First-principles data

compound & symmetry & functional & result \\
\hline
ThFe2B2 & P6222, No. 180 & DFT-r2SCAN & volume of the unit cell 191.1 Å³; number of atoms in the cell 15; volume per atom 12.74 Å³ \\
LiAgPbN2 & P-4m2, No. 115 & SevenNet-l3i5 (machine-learned potential) & volume of the unit cell 78.90 Å³; number of atoms in the cell 5 \\